| crystal | space group | functional | result |
|---|---|---|---|
| BaBC3N3 | #167 | DFT-r2SCAN | conventional cell volume (hexagonal axes) 747.8 Å³; number of formula units Z 6 |
| ScMgS2 | #166 | PET-MAD-S 1.6 (machine-learned potential) | volume of the unit cell (hexagonal axes, 12 atoms) 212.8 Å³; volume per atom 17.73 Å³ |
| Nb2Hf2CN2 | #44 | PET-OMat-S (machine-learned potential) | conventional cell volume 182.2 Å³; number of formula units Z 2 |
| Ni6SiSe2 | #107 | DFT-r2SCAN | conventional cell volume (18 atoms) 229.9 Å³ |
| ZnHgO2 | #156 | DFT-PBE | unit cell volume 180.2 Å³; number of formula units Z 3; volume per atom 15.01 Å³ |
| InPd | #221 | DFT-PBEsol | unit-cell volume 34.25 Å³; number of atoms in the cell 2 |
| FeScGeSe5 | P-1 | r²SCAN+rVV10 | unit cell volume 394.7 Å³; number of formula units Z 2 |
| Cs3NdP2O8 | #11 | HSEsol | cell volume (28 atoms) 464.8 Å³ |
| SnSc2O5 | #63 | DFT-r2SCAN | unit-cell volume (Z = 4) 427.5 Å³ |
| ZrTiN2 | R-3m | r²SCAN+rVV10 | volume of the unit cell (hexagonal axes, 12 atoms) 128.6 Å³ |
| InZn3Ca | #107 | SevenNet-l3i5 (machine-learned potential) | unit cell volume (Z = 2) 212.9 Å³ |
| Pt3Ti3Ge2Si | #20 | DFT-PBE | unit cell volume 634.7 Å³; number of formula units Z 4 |
| CuMoNb | #129 | PET-OMat-S (machine-learned potential) | unit cell volume 92.78 Å³; number of formula units Z 2 |
| Zn3CdS2Se2 | #156 | PBE+D3 | unit cell volume 178.6 Å³; number of formula units Z 1 |
| BaCu2O4 | I41/a | DFT-PBEsol | volume of the conventional unit cell (28 atoms) 366.1 Å³ |
| Ga6PdLa | #123 | DFT-r2SCAN | unit cell volume 151.6 Å³; number of atoms in the cell 8; volume per atom 18.95 Å³ |